MgAl2SiN4 [I-42m] | DFT-HSE06 | high-frequency dielectric constant ε∞: 4.15 | refraction index: 2.04 | birefringence Δn: 0.033 | normal-incidence reflectivity from ε∞: 0.116 | high-frequency polarizability α∞: 10.3 Å³ per formula unit